Q: What does r2SCANh give for rhombohedral In3Sn3RuSi2AsO8 in #160?
A: The unit cell volume (hexagonal axes, 54 atoms) is 827.8 Å³.

Task: estimate the r2SCAN meta-GGA result for tetragonal Nb3S in #121.
Answer: unit cell volume (32 atoms) 521.0 Å³

Task: estimate the HSE06 hybrid DFT result for cubic aluminum nitride (AlN) in #216.
Answer: unit cell volume 83.20 Å³ and number of formula units Z 4

Task: estimate the r2SCAN meta-GGA result for tetragonal Sc2IrGa2 in #127.
Answer: unit cell volume (Z = 2) 173.3 Å³

Task: estimate the Stillinger-Weber (force field) result for trigonal Zn3SSe2 in #157.
Answer: unit cell volume (12 atoms) 262.4 Å³

Task: estimate the r2SCAN+rVV10 result for orthorhombic CaGa in #63.
Answer: unit cell volume 203.0 Å³, number of formula units Z 4 and volume per atom 25.37 Å³

Q: What does r2SCAN+rVV10 give for triclinic Mn2TiO6 in #1?
A: The unit cell volume is 180.0 Å³ and the number of formula units Z is 2.

Task: estimate the PET-OMat-S (machine-learned potential) result for cubic Ga4SbAs3 in #215.
Answer: unit cell volume 202.8 Å³ and number of atoms in the cell 8

Task: estimate the r2SCAN+U+rVV10 result for Co(OH)Cl in P63mc.
Answer: unit cell volume 98.80 Å³ and number of atoms in the cell 8

Task: estimate the DFT (PBE) result for tetragonal V2SiO7 in #82.
Answer: unit cell volume (40 atoms) 1195 Å³

Task: estimate the r2SCAN meta-GGA result for tetragonal Ba3ReN4H in #140.
Answer: unit cell volume (Z = 4) 659.9 Å³ and volume per atom 18.33 Å³

Q: What does DFT (PBEsol) give for tetragonal RbNaBr2 in #129?
A: The unit cell volume is 289.4 Å³ and the number of formula units Z is 2.

Q: What does r2SCAN meta-GGA give for hexagonal Y2O2S in P-3m1?
A: The unit cell volume (Z = 1) is 82.20 Å³ and the volume per atom is 16.44 Å³.

Task: estimate the r2SCAN meta-GGA result for Ba3Mg2Au4 in C2/m.
Answer: unit cell volume 526.9 Å³, number of formula units Z 2 and volume per atom 29.27 Å³

Q: What does r2SCAN meta-GGA give for cubic MnPd3 in #225?
A: The unit cell volume (16 atoms) is 241.3 Å³.

Task: estimate the r2SCAN meta-GGA result for tetragonal Mn3Ge.
Answer: unit cell volume 110.7 Å³ and number of formula units Z 2

Q: What does PET-OMAD-S (machine-learned potential) give for cubic potassium iodide (KI) in #225?
A: The unit cell volume is 344.0 Å³ and the number of atoms in the cell is 8.

Task: estimate the rev-vdW-DF2 result for Al3NSb2 in Immm.
Answer: unit cell volume (Z = 2) 232.1 Å³

Task: estimate the DFT-LDA result for monoclinic BaBiBS4 in #12.
Answer: unit cell volume (Z = 4) 642.0 Å³ and volume per atom 22.93 Å³

Q: What does PET-OMAD-S+D3(BJ) (machine-learned potential) give for trigonal WMo2S2Te4 in #156?
A: The unit cell volume (9 atoms) is 190.9 Å³.

Q: What does DFT (PBEsol) give for tetragonal HfSnS4 in #119?
A: The unit cell volume is 308.9 Å³, the number of formula units Z is 2 and the volume per atom is 25.74 Å³.

Task: estimate the DFT (PBEsol) result for monoclinic BaSn2O3 in #15.
Answer: unit cell volume (24 atoms) 486.9 Å³

Task: estimate the revPBE result for chalcopyrite MgSiN2 in I-42d.
Answer: unit cell volume 176.7 Å³, number of formula units Z 4 and volume per atom 11.04 Å³

Q: What does r2SCAN+rVV10 give for tetragonal silver indium telluride (AgInTe2) in #115?
A: The unit cell volume is 133.9 Å³ and the number of formula units Z is 1.